## PdSb<sub>2</sub> [Pnnm, no. 58], 121Sb Mössbauer parameters
DFT (r2SCAN) results
Sb Mössbauer isomer shift with respect to InSb: -1.12 mm/s
quadrupole coupling eQV_zz at the Sb site: -3.12 mm/s
principal component of the electric field gradient at the antimony site: 7.12 ×10²¹ V/m²
Sb-site field-gradient asymmetry parameter: 0.03

## Zr5Si3Bi [P63/mcm]
DFT (r2SCAN) results
density of states at the Fermi energy including spin-orbit interaction: 0.37 per eV per atom

## CaRuN<sub>3</sub> [P2/m, no. 10]
DFT (r2SCAN) results
bulk modulus K: 88 GPa

## SrI<sub>2</sub>·2H<sub>2</sub>O [C2/c, no. 15]
DFT (r2SCAN) results
minimum O–H interatomic distance: 0.98 Å
minimum H–I interatomic distance: 2.61 Å
minimum Sr–O interatomic distance: 2.68 Å

## NaFeMo2O8 [C2/c]
r²SCAN+U results
energy above the hull (EAH): 2 meV atom⁻¹
density: 3.73 g/cc

## Ba<sub>7</sub>In<sub>2</sub>Se<sub>6</sub>F<sub>8</sub> [C2/m, no. 12], V<sub>F</sub><sup>0</sup> defect, 4i, frac. coords. 0.38 0 0.84, μ_F at the F-rich limit
DFT (r2SCAN) results
unrelaxed E<sub>form</sub>: 5.75 eV

## NbSbO<sub>5</sub> [P4/nmm, no. 129]
sX-LDA results
theoretical band gap: 3.6 eV

## cubic Rb<sub>2</sub>SnBr<sub>6</sub>, conduction-band electrons
HSE06 + spin-orbit coupling results
Seebeck coefficient at 600 K and a carrier concentration of 1e+18 cm⁻³: -443 μV K⁻¹
Seebeck coefficient at 600 K and a carrier concentration of 1e+19 cm⁻³: -250 μV K⁻¹
Seebeck coefficient at 600 K and a carrier concentration of 1e+20 cm⁻³: -93 μV K⁻¹

## CsAuBr2F [I4/mmm]
r²SCAN + spin-orbit coupling results
spin splitting of the valence band: 0.00 meV
VB spin-splitting coefficient α: 0.00 eV Å
spin splitting Δ<sub>CB</sub>: 0.00 meV
linear spin-splitting coefficient of the conduction band: 0.00 eV Å

## Nd2Fe2Si2C [C2/m]
DFT (r2SCAN) results
shear modulus G: 63.8 GPa
Young's modulus E: 155 GPa
Poisson's coefficient ν: 0.22
density: 6.47 g/cc
bulk modulus: 88.6 GPa
A^U: 1.0

## Co<sub>3</sub>PdPt<sub>12</sub> [P4/mmm, no. 123]
DFT (r2SCAN) results
magnetic polarization J: 0.48 T
DOS spin polarization at E<sub>F</sub>: -3 %

## ZnGeSe<sub>2</sub> [P3m1, no. 156]
r²SCAN+rVV10 results
occupied Se 4p band center relative to the valence band maximum: -3.15 eV